At the r²SCAN level, TaMo₄ [I4/mmm, No. 139] shows a spectral width of the hyperbolic regime of 0.00 eV and a mean interband ε″ (800–2500 nm) of 48.

According to r²SCAN, SrCaPd₄In₂ [P6̄m2, No. 187] has an absorption cross section per unit volume of a small sphere in water from 400 to 700 nm of 33 μm²/μm³ and an absorption cross section per unit volume of a small sphere in water from 700 to 1350 nm of 6.6 μm²/μm³.

According to r²SCAN+rVV10, Ag6TaVS8 [P-4m2] has a Ta-site Vzz of -0.46 ×10²¹ V/m², an EFG asymmetry parameter η at the Ta site of 0.00, a Ta quadrupolar coupling magnitude of 35.0 MHz, a Ta NQR frequency ν_NQR (highest line) of 7.50 MHz, a V-site Vzz of 0.126 ×10²¹ V/m² and an EFG asymmetry parameter η at the V site of 0.00.

According to r²SCAN+rVV10 with HSE06 band edges, F on Se's site in In3AsSe6 [P-1] (site 2i at 0.26 0.95 0.09) has a 0–0 transition energy for electron capture starting from charge state 0 of 0.85 eV, a Franck-Condon shift dFC for capture of an electron by a center of charge 0 of 0.58 eV, an average phonon energy for electron capture in charge state 0 of 17 meV, a Huang–Rhys factor (lower bound) for electron capture in the 0 charge state of 35.3 and a classical electron capture barrier for charge state 0 of 0.03 eV.